{"formula": "monoclinic Ge2KO6Sc", "sg": "C2/c", "xc": "Boltzmann equation in the hybrid HSE06", "share of the lattice thermal conductivity that is tunnelling between modes at 300 K by the Boltzmann equation in HSE06 [%]": 8.00, "ratio of the best direction's lattice thermal conductivity to the worst's at 300 K by the Boltzmann equation in HSE06": 1.22, "lattice thermal conductivity in its worst direction at 300 K by the Boltzmann equation in HSE06 [W/(m K)]": 4.91, "mean width of the phonons, as a share of their frequency, at 300 K by the Boltzmann equation in HSE06 [%]": 1.60, "mean lattice thermal conductivity in HSE06 at 300 K [W/(m K)]": 5.32}
{"formula": "defect chalcopyrite ZnGa2Te4", "sg": "I-4", "xc": "Boltzmann equation in the hybrid HSE06", "share of the lattice thermal conductivity that is tunnelling between modes at 300 K by the Boltzmann equation in HSE06 [%]": 0.76, "ratio of the best direction's lattice thermal conductivity to the worst's at 300 K by the Boltzmann equation in HSE06": 1.23, "lattice thermal conductivity in its worst direction at 300 K by the Boltzmann equation in HSE06 [W/(m K)]": 4.89, "mean width of the phonons, as a share of their frequency, at 300 K by the Boltzmann equation in HSE06 [%]": 0.83, "mean lattice thermal conductivity in HSE06 at 300 K [W/(m K)]": 5.26}